{"formula": "Cs2Fe(SO4)2·2H2O", "sg": "P-1", "xc": "r2SCAN+U", "d_NN(H–O) [angstrom]": 0.97, "d_NN(S–O) [angstrom]": 1.46, "d_NN(Fe–O) [angstrom]": 2.09, "d_NN(Cs–O) [angstrom]": 3.11}
{"formula": "CdBe4S4Se", "sg": "I-4m2, no. 119", "xc": "DFT (PBEsol)", "elastic Debye temperature θ_D [K]": 467.8}